At the r2SCAN level, TiMo3Mn2B4 [Amm2, #38] shows a log moment slope with log volume of 1.84 and a hydrostatic bulk modulus of 248 GPa.
At the r2SCAN level, HfMn [Fd-3m, #227] shows a log moment slope with log volume of 1.53 and a hydrostatic bulk modulus of 97.7 GPa.
At the r2SCAN level, Ca5Ga2Sb [I4/mcm, #140] shows a log moment slope with log volume of -0.14 and a hydrostatic bulk modulus of 34.6 GPa.
According to r2SCAN, La3Ag2Ga [P4/mmm] has a log moment slope with log volume of -2.56.
At the r2SCAN level, ZnCr5Se8 [F-43m, #216] shows a log moment slope with log volume of 0.38 and a hydrostatic bulk modulus of 76.8 GPa.
According to r2SCAN, Co3Mn3S8 [R-3m, #166] has a log moment slope with log volume of 0.46 and a hydrostatic bulk modulus of 91.1 GPa.
According to r2SCAN, La3Ni4Ga4 [I-43m, #217] has a log moment slope with log volume of 1.33 and a hydrostatic bulk modulus of 95.8 GPa.
At the r2SCAN level, V2Pd3Pt4 [C2/m, #12] shows a log moment slope with log volume of 4.06 and a hydrostatic bulk modulus of 219 GPa.
According to r2SCAN, HfCo6Ga6 [Immm, #71] has a log moment slope with log volume of 0.83 and a hydrostatic bulk modulus of 153 GPa.
According to r2SCAN, BiZrIrO6 [P-31c, #163] has a log moment slope with log volume of 0.11 and a hydrostatic bulk modulus of 134 GPa.
At the r²SCAN+rVV10 level, Ba5Sb2P [C2/c, #15] shows a log moment slope with log volume of 0.01 and a hydrostatic bulk modulus of 26.8 GPa.
According to r2SCAN, CuZn2F8 [C2/m, #12] has a log moment slope with log volume of 0.56 and a hydrostatic bulk modulus of 72.5 GPa.
At the r2SCAN level, Ca2YIrO6 [P21/c, #14] shows a log moment slope with log volume of 0.05 and a hydrostatic bulk modulus of 153 GPa.
At the r2SCAN level, Hf2FeIn [P4/mmm, #123] shows a log moment slope with log volume of 1.43 and a hydrostatic bulk modulus of 120 GPa.
According to r2SCAN, La4In3Ge [Pmm2] has a log moment slope with log volume of -0.19 and a hydrostatic bulk modulus of 52.4 GPa.
At the r2SCAN level, Sc5Ge2Sb2 [Cmce, #64] shows a log moment slope with log volume of 7.77 and a hydrostatic bulk modulus of 76.9 GPa.
According to r²SCAN+U+rVV10, cobalt hydroxide [C2/m, #12] has a log moment slope with log volume of 0.01 and a hydrostatic bulk modulus of 61.8 GPa. When Co(OH)2 (P-3m1) is measured, the bulk modulus is 73.3 GPa.
At the r2SCAN level, LaY2Rh [Pnma] shows a log moment slope with log volume of 1.53 and a hydrostatic bulk modulus of 50.7 GPa.
At the r2SCAN level, Fe4Ni3 [I4/mmm, #139] shows a log moment slope with log volume of 0.48 and a hydrostatic bulk modulus of 187 GPa.
At the r2SCAN level, NiPd6Al2 [Fmmm, #69] shows a log moment slope with log volume of 2.00 and a hydrostatic bulk modulus of 171 GPa.
At the r2SCAN level, La2Zr3Si4 [P21/c, #14] shows a log moment slope with log volume of 11.4 and a hydrostatic bulk modulus of 102 GPa.
At the r2SCAN level, half-Heusler MnCoSb [F-43m, #216] shows a log moment slope with log volume of 1.26 and a hydrostatic bulk modulus of 102 GPa.
According to r2SCAN, TiAuZnAl [Pmmm] has a log moment slope with log volume of 4.76 and a hydrostatic bulk modulus of 129 GPa.
At the r²SCAN+rVV10 level, GaCr2Te4 [Fd-3m] shows a log moment slope with log volume of 0.40 and a hydrostatic bulk modulus of 54.1 GPa.
According to r2SCAN, Zr3Co2AuAl3 [P-62m, #189] has a log moment slope with log volume of 1.91 and a hydrostatic bulk modulus of 140 GPa.
At the r2SCAN level, GaV4N2S [P-6m2, #187] shows a log moment slope with log volume of 2.63 and a hydrostatic bulk modulus of 143 GPa.
At the r2SCAN level, Ba8Zn2Ga [C2/m, #12] shows a log moment slope with log volume of 4.04 and a hydrostatic bulk modulus of 10.2 GPa.
According to r2SCAN, LiPd7 [Fm-3m] has a log moment slope with log volume of 4.89 and a hydrostatic bulk modulus of 160 GPa.
According to r2SCAN, NbMo2Cr [F-43m, #216] has a log moment slope with log volume of 6.94 and a hydrostatic bulk modulus of 213 GPa.
At the r2SCAN level, La6PdIn2 [P-62m, #189] shows a log moment slope with log volume of 6.98 and a hydrostatic bulk modulus of 32.9 GPa.
According to r2SCAN, EuIr2B2 [Fddd, #70] has a log moment slope with log volume of 0.02 and a hydrostatic bulk modulus of 187 GPa.
At the r2SCAN level, Mn2PtGe [P4/mmm] shows a log moment slope with log volume of 0.57 and a hydrostatic bulk modulus of 131 GPa.